At the PBEsol level, AgSnGe in F-43m shows a volume of the unit cell of 267.9 Å³ and a number of formula units Z of 4.
At the PBE level, LaI3 in P6_3/m shows a volume of the unit cell of 331.1 Å³ and a number of atoms in the cell of 8.
According to PBE, Al3InO6 in Cm has a volume of the unit cell of 217.7 Å³, a number of formula units Z of 2 and a volume per atom of 10.88 Å³.
At the PBE0 level, rock salt LiCl in Fm-3m shows a volume of the unit cell (Z = 4) of 133.6 Å³ and a volume per atom of 16.70 Å³.